{"compound": "LiBC", "space_group": "P-6m2", "method": "HSE06 hybrid DFT", "density of electronic states g(E) within roughly 0.2 eV on either side of the Fermi level [states/eV per atom]": 0.029}
{"compound": "Ir5Ni", "space_group": "Pm", "system": "at a pressure of 4 GPa", "method": "SG4", "density of electronic states g(E) within roughly 0.2 eV on either side of the Fermi level [states/eV per atom]": 1.309}
{"compound": "D022 NbAl3", "space_group": "I4/mmm", "system": "-1.5% [100] uniaxial strain", "method": "r2SCAN meta-GGA", "density of electronic states g(E) within roughly 0.2 eV on either side of the Fermi level [states/eV per atom]": 0.143, "total energy per atom referenced to zero strain [meV/atom]": 2.531, "uniaxial stress (+ tensile, − compressive) [GPa]": -3.436}
{"compound": "Ba2PdNiSb2", "space_group": "P-6m2", "system": "under biaxial strain of +1.2% in the (0001) plane", "method": "HISS", "remark": "doubtful: the cells may be in different spin or electronic states, so their differences needn't come from the stated change", "density of electronic states g(E) within roughly 0.2 eV on either side of the Fermi level [states/eV per atom]": 0.362, "spin polarisation near the Fermi level [%]": -48.16, "largest local magnetic moment (spin contribution) [μB]": 0.936, "total energy per atom referenced to zero strain [meV/atom]": -8.231, "mean in-plane stress σ∥ (positive = tensile) [GPa]": 0.205}
{"compound": "SrCd3O4", "space_group": "Pm-3m", "system": "on the lattice of SrCa3O4", "method": "DFT (PBEsol)", "density of electronic states g(E) within roughly 0.2 eV on either side of the Fermi level [states/eV per atom]": 0.177}
{"compound": "MoPd4", "space_group": "I4/m", "system": "under biaxial strain of +3% in the (001) plane, other dimensions fixed", "method": "WC", "density of electronic states g(E) within roughly 0.2 eV on either side of the Fermi level [states/eV per atom]": 0.874}
{"compound": "Ba2CaRuSe6", "space_group": "I4/m", "system": "+2.4% biaxial strain in the (001) plane", "method": "DFT-LDA", "density of electronic states g(E) within roughly 0.2 eV on either side of the Fermi level [states/eV per atom]": 0.802, "spin polarisation near the Fermi level [%]": -29.77, "largest local magnetic moment (spin contribution) [μB]": 0.627}
{"compound": "Ti2W5", "space_group": "C2/m", "method": "r2SCAN meta-GGA", "density of electronic states g(E) within roughly 0.2 eV on either side of the Fermi level [states/eV per atom]": 0.771}
{"compound": "(111) V surface", "space_group": "Im-3m", "system": "3.4 Å thick layer", "method": "DFT-LDA", "density of electronic states g(E) within roughly 0.2 eV on either side of the Fermi level [states/eV per atom]": 1.395}
{"compound": "Rh2CoGe", "space_group": "I4/mmm", "system": "on the lattice of Rh2CoPb", "method": "vdW-DF2", "density of electronic states g(E) within roughly 0.2 eV on either side of the Fermi level [states/eV per atom]": 1.140, "average electron speed at the Fermi level [10⁵ m/s]": 2.525, "spin polarisation near the Fermi level [%]": -38.44, "largest local magnetic moment (spin contribution) [μB]": 1.862}
{"compound": "Hf3InB", "space_group": "Pm-3m", "method": "optPBE-vdW", "density of electronic states g(E) within roughly 0.2 eV on either side of the Fermi level [states/eV per atom]": 0.507, "G_VRH [GPa]": 84.04, "Young's modulus (Voigt–Reuss–Hill average) [GPa]": 206.0, "C11 [GPa]": 277.5, "C12 [GPa]": 48.82, "C44 [GPa]": 68.26}
{"compound": "Fe5Cd", "space_group": "Cmmm", "system": "in the Fe5Zn lattice", "method": "r2SCAN meta-GGA", "density of electronic states g(E) within roughly 0.2 eV on either side of the Fermi level [states/eV per atom]": 0.465, "spin polarisation near the Fermi level [%]": -33.06, "largest local magnetic moment (spin contribution) [μB]": 2.698}
{"compound": "TaS2", "space_group": "R-3m", "system": "+2% [0001] uniaxial strain", "method": "r²SCAN+rVV10", "density of electronic states g(E) within roughly 0.2 eV on either side of the Fermi level [states/eV per atom]": 0.500}
{"compound": "CaPdNiP2", "space_group": "I-4m2", "method": "rSCAN", "density of electronic states g(E) within roughly 0.2 eV on either side of the Fermi level [states/eV per atom]": 0.415}
{"compound": "IrCo5", "space_group": "P-62m", "system": "+3.6% shear strain between [1-100] and [0001]", "method": "optB88-vdW+SOC", "density of electronic states g(E) within roughly 0.2 eV on either side of the Fermi level [states/eV per atom]": 1.323, "largest local magnetic moment (spin contribution) [μB]": 1.569, "largest absolute orbital contribution to an atom's magnetic moment [μB]": 0.092}
{"compound": "Mg4Sn3", "space_group": "Immm", "system": "+1.8% [100]/[010] shear strain", "method": "r2SCAN meta-GGA", "density of electronic states g(E) within roughly 0.2 eV on either side of the Fermi level [states/eV per atom]": 0.371, "total energy per atom referenced to zero strain [meV/atom]": 0.326, "stress in shear [GPa]": 0.228}
{"compound": "Sn3Se4", "space_group": "C2/m", "system": "under biaxial strain of -3% in the (001) plane", "method": "OFR2", "density of electronic states g(E) within roughly 0.2 eV on either side of the Fermi level [states/eV per atom]": 0.367}
{"compound": "Cu3Ag", "space_group": "Pmm2", "method": "WC", "density of electronic states g(E) within roughly 0.2 eV on either side of the Fermi level [states/eV per atom]": 0.311}
{"compound": "Ti2VW3", "space_group": "P4/mmm", "method": "rVV10", "density of electronic states g(E) within roughly 0.2 eV on either side of the Fermi level [states/eV per atom]": 1.397}
{"compound": "MgLu3O", "space_group": "Pm-3m", "system": "under biaxial strain of +3% in the (111) plane", "method": "DFT-LDA", "density of electronic states g(E) within roughly 0.2 eV on either side of the Fermi level [states/eV per atom]": 0.610}
{"compound": "Ni2AuGa", "space_group": "Pmma", "method": "HSEsol", "density of electronic states g(E) within roughly 0.2 eV on either side of the Fermi level [states/eV per atom]": 0.369}
{"compound": "Co2AlGe2", "system": "(0001) slab, thickness: approx. 9 Å, indexing: ordered cell, substitution: Sn for outermost Ge", "method": "rVV10", "density of electronic states g(E) within roughly 0.2 eV on either side of the Fermi level [states/eV per atom]": 0.700}
{"compound": "W3Co2Al3", "space_group": "P-62m", "system": "under biaxial strain of +2.4% in the (11-20) plane", "method": "DFT (PBEsol)", "density of electronic states g(E) within roughly 0.2 eV on either side of the Fermi level [states/eV per atom]": 0.712, "total energy per atom referenced to zero strain [meV/atom]": 15.17, "mean in-plane stress σ∥ (positive = tensile) [GPa]": 7.285}
{"compound": "LaRu3B2", "space_group": "P6/mmm", "method": "PBEsol+SOC", "density of electronic states g(E) within roughly 0.2 eV on either side of the Fermi level [states/eV per atom]": 0.693}